Calculated properties

Zr2NiRh [Amm2, no. 38]
functional: r²SCAN
energy above hull: 18 meV/atom
cohesive energy: 6.01 eV/atom
states at Fermi level: 0.76 per eV per atom
unenhanced Sommerfeld coefficient: 7.16 mJ/(mol K²)
density: 8.21 g/cm³

NaTl4Np3S8 [R-3m]
functional: r2SCAN+rVV10
energy above hull: 38 meV/atom
cohesive energy: 4.46 eV/atom
states at Fermi level: 0.34 per eV per atom
unenhanced Sommerfeld coefficient: 12.8 mJ/(mol K²)
density: 7.15 g/cm³
formation energy with spin-orbit coupling: -1.291 eV/atom

Ca3Pt7Cu2 [R-3m]
functional: r²SCAN
energy above hull: 15 meV/atom
cohesive energy: 5.28 eV/atom
states at Fermi level: 0.55 per eV per atom
unenhanced Sommerfeld coefficient: 15.5 mJ/(mol K²)
density: 12.55 g/cm³
formation energy with spin-orbit coupling: -0.775 eV/atom

Nb5RuIr4 [P4/mmm, no. 123]
functional: r²SCAN
energy above hull: 59 meV/atom
cohesive energy: 7.19 eV/atom
states at Fermi level: 0.84 per eV per atom
unenhanced Sommerfeld coefficient: 19.9 mJ/(mol K²)
density: 14.01 g/cm³
formation energy with spin-orbit coupling: -0.490 eV/atom